Calculated properties

crystal, space group, theory, remark, magnetic moment [μB per formula unit]
CoSnO₃, "R3̄, No. 148", LDA, other calculations of this phase find no net moment, 3.01